DFT results

formula	space group	case	method	remark	result
Sc2S3	P-1	interstitial S, in the growth that favours it most	r²SCAN with HSE06 band edges	further charges may be stable	formation energy with Fermi level at valence band top (charge 0) 1.35 eV; formation energy with Fermi level at valence band top (charge -1) 3.71 eV
hexagonal ordered W₀.₈₇₅Mo₀.₁₂₅Se₂	No. 187	Mo-site vacancy (VMo), under the most favorable growth conditions for the defect	r²SCAN+rVV10 with HSE06 band edges	-	formation energy with Fermi level at valence band top (charge -4) 8.29 eV
orthorhombic Ga₅P₃Se₃	No. 25	Si-for-Ga substitution (SiGa), Wyckoff position 1a at (0, 0, 0), chemical potentials most favourable to the defect	r²SCAN with HSE06 band edges	further charges may be stable	formation energy with Fermi level at valence band top (charge +1) 0.01 eV; formation energy with Fermi level at valence band top (charge -1) 3.03 eV
tetragonal LiAg₂PS₄	No. 121	As-for-S substitution (AsS), under the most favorable growth conditions for the defect	r²SCAN with HSE06 band edges	-	formation energy with Fermi level at valence band top (charge 0) 1.50 eV; formation energy with Fermi level at valence band top (charge -1) 3.00 eV